First-principles data

compound, space group, functional, result
CsH2AsO3S, Cm, r2SCAN+SOC, valence spin splitting 9 meV; valence spin splitting coefficient α 0.06 eV Å; conduction spin splitting 0.00 meV
Nb4Co5As5, "I-4, #82", r2SCAN+SOC, valence spin splitting 0.00 meV; conduction spin splitting 0.00 meV
Ba2BN2F, "Pnma, #62", r2SCAN+SOC, valence spin splitting 0.00 meV; valence spin splitting coefficient α 0.00 eV Å; conduction spin splitting 0.00 meV; conduction spin splitting coefficient α 0.00 eV Å
Na5LiO2Se, "P4/mmm, #123", r2SCAN+SOC, valence spin splitting 0.00 meV; valence spin splitting coefficient α 0.00 eV Å; conduction spin splitting 0.00 meV; conduction spin splitting coefficient α 0.00 eV Å
BaPt(BO3)2, "R-3, #148", r2SCAN+SOC, valence spin splitting 0.00 meV; valence spin splitting coefficient α 0.00 eV Å; conduction spin splitting 0.00 meV; conduction spin splitting coefficient α 0.00 eV Å
BaSrMgS3, "Pnma, #62", r2SCAN+SOC, valence spin splitting 0.00 meV; valence spin splitting coefficient α 0.00 eV Å; conduction spin splitting 0.00 meV; conduction spin splitting coefficient α 0.00 eV Å
K2ZnBr4, "P2_1, #4", r2SCAN+SOC, valence spin splitting 0.00 meV; valence spin splitting coefficient α 0.05 eV Å; conduction spin splitting 0.00 meV
ordered Ba3As0.5P1.5, "R3, #146", r2SCAN+SOC, valence spin splitting 0.00 meV; valence spin splitting coefficient α 0.07 eV Å; conduction spin splitting 0.00 meV
C6H18N8O6S2, "P-1, #2", r2SCAN+SOC, valence spin splitting 0.00 meV; valence spin splitting coefficient α 0.00 eV Å; conduction spin splitting 0.00 meV; conduction spin splitting coefficient α 0.00 eV Å
RbAg2PO4, "I-42m, #121", r2SCAN+SOC, valence spin splitting 0.00 meV; conduction spin splitting 0.00 meV
Ba3Y2MoO9, "P-3m1, #164", r2SCAN+SOC, valence spin splitting 0.00 meV; valence spin splitting coefficient α 0.00 eV Å; conduction spin splitting 0.00 meV; conduction spin splitting coefficient α 0.00 eV Å
ZnTiNb2O8, "P2, #3", r2SCAN+SOC, valence spin splitting 1 meV; conduction spin splitting 9 meV; conduction spin splitting coefficient α 0.06 eV Å